Simulation summary

Calculations on MnHf4 (I4/m, #87) with PBEsol yield a lowest Γ-point phonon frequency excluding acoustic modes (imaginary reported as negative) of 44.07 cm-1.